Computed values

compound	symmetry	theory	result
Fe₂CoPd intermetallic	Pmmm	PET-OMat-S (machine-learned potential)	volume of the conventional unit cell (Z = 1) 51.02 Å³; volume per atom 12.75 Å³
Al2Cr2C3	C2/m	OFR2	volume of the conventional unit cell (Z = 2) 145.5 Å³
orthorhombic SnS	Pnma	GGA-PBE	volume of the conventional unit cell 204.5 Å³; number of atoms in the cell 8; volume per atom 25.56 Å³
LaScB₂S₆	R-3	r²SCAN	volume of the conventional unit cell (hexagonal axes, Z = 3) 661.3 Å³
potassium indium plutonium chloride K₂InPuCl₆	P2₁/c	r²SCAN+U	volume of the conventional unit cell (Z = 2) 646.0 Å³
Ti2Ni4SnGa	P4/mmm	AM05	volume of the conventional unit cell 105.7 Å³; number of atoms in the cell 8
Hf2WAg	P4/mmm	DFT-LDA	volume of the conventional unit cell 71.40 Å³; number of formula units Z 1
CoTeO₄	P2₁/c	r²SCAN+U	volume of the conventional unit cell (12 atoms) 134.5 Å³